Simulation summary

SevenNet-0 (machine-learned potential) predicts that Sr₃ZnO (Pm3̄m, cubic) has a lowest optical phonon frequency at Γ (imaginary shown as negative) of 49.03 cm⁻¹.
DFT-r2SCAN predicts that Nb₆Ru₂Al (C2/m, monoclinic) has an unscreened Drude plasma energy of 4.19 eV, a minimum Drude plasma frequency over polarization directions of 3.37 eV, a lowest plasmon frequency of 14.59 eV, a localised surface plasmon Q factor (−ε_1/ε_2) for 633 nm light of 0.11, a solar absorptance at zero transmittance of 35 % and a luminous transmittance of a 10 nm thick film of 14 %.
r2SCAN+rVV10 with HSE06 band edges gives F replacing O in TiSnO₃ (P2₁/m, monoclinic) (site 2e at 0.81 0.25 0.33) a number of unpaired spins in charge state +1 of 0.00, a number of unpaired spins in charge state 0 of 1 and a number of unpaired spins in charge state -1 of 0.00.
DFT-r2SCAN predicts that Nb₄Ge₂C (Fd3̄m, cubic) has a density ρ of 8.29 g/cc, a ΔE vs. competing phases of 107 meV/atom, a cohesive energy E_c of 6.39 eV atom⁻¹ and a N(E_F) of 0.30 per eV per atom.
DFT-PBEsol predicts that YPdGa₆ (P4/mmm, tetragonal) has a Voigt–Reuss–Hill shear modulus of 13.49 GPa, an E_Hill of 38.52 GPa, an elastic stiffness constant C11 of 95.02 GPa, an elastic stiffness constant C12 of 80.35 GPa, an elastic stiffness constant C13 of 86.51 GPa and an elastic stiffness constant C33 of 115.6 GPa.
WC predicts that Mg2HgSSe2 (P3m1) has a calculated band-gap energy of 0.6 eV.
PET-OMAD-S (machine-learned potential) gives In₂Al₃N₃P₂ (R3m, rhombohedral) a lowest optical phonon frequency at Γ (imaginary shown as negative) of 45.27 cm⁻¹.
HSE06 + spin-orbit coupling gives n-type conduction in KMgSb (P4/nmm, tetragonal) a maximum power factor per unit relaxation time (PF/τ) at 300 K of 13 ×10¹⁰ W/(m K² s), a maximum power factor per unit relaxation time (PF/τ) at 600 K of 45 ×10¹⁰ W/(m K² s) and a maximum power factor per unit relaxation time (PF/τ) at 900 K of 86 ×10¹⁰ W/(m K² s).
r2SCAN + spin-orbit coupling predicts that electrons in In2TiO5 (Pnma) has a thermoelectric power at 900 K and a carrier density of 1e+18 cm⁻³ of -492 μV/K, a thermoelectric power at 900 K and a carrier density of 1e+19 cm⁻³ of -297 μV/K and a thermoelectric power at 900 K and a carrier density of 1e+20 cm⁻³ of -124 μV/K.
r2SCAN+U+rVV10 predicts that KVBrCl₄ (C2/m, monoclinic) has an E_hull of 85 meV/atom and a density ρ of 2.65 g/cc.
DFT-r2SCAN gives the (100) surface of HfIn (P4/mmm) (ending in In over Hf) a workfunction of 4.2 eV.
DFT-r2SCAN gives Nb₂Mo₅ (I4/mmm, tetragonal) a volume per atom of 16 Å3/atom.
DFT-r2SCAN predicts that Be₂Sn₂As₃P (C2, monoclinic) (at 600 K) has a force from third-order IFCs as % of that from second-order IFCs at classical thermal displacements of 23, a percent of heat-carrying phonon scattering due to four-phonon processes of 12 and a wave-like tunneling share of κ_L in percent of 1.
MEAM (force field) gives Cu3Au-type MnNi₃ (-1% uniaxial strain along [001]) a lowest optical phonon frequency at Γ (imaginary shown as negative) of 210.4 cm⁻¹.
r2SCAN+rVV10 predicts that Pb2GeS4 (P21/c) has an elastic tensor component C11 of 44.8 GPa, an elastic tensor component C12 of 17.8 GPa, an elastic tensor component C13 of 26.6 GPa, an elastic tensor component C22 of 28.4 GPa, an elastic tensor component C23 of 25.4 GPa and an elastic tensor component C33 of 70.8 GPa.
DFT-r2SCAN gives ZrTi2Sb (P42/mmc) a magnetic moment per atom of 0.0 μB per atom.